Computed values

Calculations on the AuCa3Pt2 (100) surface (Cmmm) (9.8 Å film) with AM05 yield a calculated band-gap energy of 0.0 eV. With DFT-r2SCAN, we obtain for FeO12Pu3Rb2 (C2/m) an E_above_hull of 79 meV per atom, a crystal binding energy relative to isolated atoms of 5.14 eV per atom, a density ρ of 6.24 g/cm³ and a formation energy per atom including spin-orbit coupling of -2.449 eV per atom. Calculations on electrons in Cu2MgS2Se2Si (Fmm2) with r2SCAN with spin–orbit coupling yield a thermoelectric power at 900 K and a carrier density of 1e+18 cm⁻³ of -485 uV/K, a thermoelectric power at 900 K and a carrier density of 1e+19 cm⁻³ of -295 uV/K, a thermoelectric power at 900 K and a carrier density of 1e+20 cm⁻³ of -160 uV/K and a thermoelectric power at 900 K and a carrier density of 1e+21 cm⁻³ of -121 uV/K. With r2SCAN+U, we obtain for Li4MnO6Ti (C2) an atomic volume of 9 A^3/atom. Calculations on InSnCrF6 (P3) with r2SCAN+rVV10 (remark: doubtful) yield a total magnetic moment per atom of 0.3 μB per atom. With DFT-HSE06, we obtain for AlCaLiN2 (P21/c) a calculated band-gap energy of 4.0 eV. Calculations on CdHg2Te5Zn2 (Imm2) with DFT-PBEsol yield a lowest zone-center optical phonon frequency (negative if imaginary) of 17.96 cm-1, a lattice thermal conductivity at 300 K, averaged over x, y and z of 1.543 W/m-K and a Tr(κL)/3 at 300 K with zero isotopic mass variance of 1.560 W/m-K. With DFT-r2SCAN, we obtain for Hf2InPd2 (P4/mbm) a L* (CIELAB colour) of 77, an a* value of 1, a CIELAB b* of 0.00 and a C* of 1. In experiments on ZrO2 (P21/c), the refractive index is 2.15 (monoclinic) and the size of the birefringence is 0.07 (baddeleyite, greatest minus least index). In experiments on ZrO2 (phase not stated), the electronic permittivity is 4.8 (from refractive index squared). Calculations on monoclinic zirconium dioxide with DFT-r2SCAN yield an optical permittivity ε_opt of 4.85, an ionic dielectric constant of 15.2, an index of refraction (n) of 2.20, a double refraction of 0.095, a reflectance R (hν < Eg) of 0.141 and an αel of 4.75 Å³ per formula unit. With r2SCAN+rVV10, we obtain for AuBa5OP2 (Cmc21) an atomic volume of 31 A^3/atom. With LAK, we obtain for Sc3Cd2In (P4/mmm) (+2.4% biaxial strain in the (100) plane) an average DOS within approximately ±0.2 eV of the Fermi level of 0.807 states/eV per atom. With DFT-r2SCAN, we obtain for Ge3La2PdZn4 (P-4m2) a La 5d PDOS at EF (states/eV/La atom) of 0.81, a La 4f PDOS at EF (states/eV/La atom) of 0.087, a Pd 4d PDOS at EF (states/eV/Pd atom) of 0.20, a Zn 3d PDOS at EF (states/eV/Zn atom) of 0.012, a Ge 4s PDOS at EF (states/eV/Ge atom) of 0.025 and a Ge 4p PDOS at EF (states/eV/Ge atom) of 0.24. With DFT-r2SCAN, we obtain for a random alloy of PdSe0.25S0.75 (P42/m) a ΔE_mix of 6.7 meV per atom, an interaction parameter Ω of 0.071 eV per shared site, a density ρ of 6.92 g/cm³ and a deviation from Vegard's law, (V − V_Vegard)/V_Vegard of 0.0 %. Calculations on Ba2Ge3Si (Fmmm) with DFT-r2SCAN yield a position of the reflectivity dip of 420 nm and a reflectance at the local minimum of the reflection spectrum of 39 %. Calculations on GaInS2Se (Cmc21) (-0.75% uniaxial strain along [010]) with r2SCAN+rVV10 yield a strain energy per atom of 0.145 meV per atom and a uniaxial normal stress (compression negative) of -0.272 GPa. Calculations on CsGeHoSe3 (P21/m) with DFT-HSE06 (remark: 4f levels left out) yield a calculated band-gap energy of 1.5 eV. Calculations on LuAlH6 (Fm-3m) with DFT-r2SCAN yield an atomic volume of 13 A^3/atom. Calculations on InRb2S4Sc (P2/m) with optB88-vdW yield an atomic volume of 25 A^3/atom. Calculations on BC3Ti3 (P4/mmm) with DFT-HSE06 yield an E_f of -0.9 eV per atom. Calculations on a Mg vacancy in CdMg5O6 (C2/m) (site 4h at 0 0.17 0.5) with r2SCAN with HSE06 band edges (remark: further charges may be stable) yield a zero-phonon energy for electron capture at a centre of charge -1 of 3.34 eV, an E_rel (e⁻ capture at q = -1) of 1.03 eV, a mean phonon energy Eph for capture of an electron by the -1 charge state of 61 meV, a lower limit of the Huang-Rhys parameter for electron capture at q = -1 of 16.8, a classical nonradiative multiphonon (NMP) barrier for electron capture in charge state -1 of 1.30 eV and an emission peak energy for radiative electron capture in charge state -1 of 2.31 eV. Calculations on N incorporated on the Se sublattice in ullmannite-type IrSbSe (P213) (in the growth that favours it most) with r2SCAN with HSE06 band edges yield an E_form at the VBM (q = +3) of 3.38 eV, an E_form at the VBM (q = +2) of 3.62 eV, an E_form at the VBM (q = +1) of 3.62 eV, an E_form at the VBM (q = 0) of 4.03 eV and an E_form at the VBM (q = -1) of 4.72 eV. With DFT-r2SCAN, we obtain for Zn3ScAlO6 (R3m) a mean on-site interatomic force constant (IFC) for Zn of 183 N/m, a mean on-site interatomic force constant (IFC) for Sc of 245 N/m, a mean on-site interatomic force constant (IFC) for Al of 331 N/m and a mean on-site interatomic force constant (IFC) for O of 222 N/m. With DFT-r2SCAN, we obtain for BaTb2ZnO5 (Pnma) (at 600 K) a phonon thermal conductivity of 2.1 W/m-K, a monoisotopic lattice thermal conductivity of 2.1 W/m-K, a κph with boundary scattering for 100 nm grains of 1.8 W/m-K, a lattice heat diffusivity of 0.73 mm²/s, a volumetric heat capacity at constant volume of 2.83 MJ/(m³ K) and a specific-heat-weighted anharmonic phonon linewidth in percent of frequency of 6.9. With DFT-r2SCAN, we obtain for MnFe4Pt15 (P4/mmm) a DOS at EF with SOC of 0.77 per eV per atom and a spin-orbit-corrected cohesive energy E_coh of 5.26 eV per atom.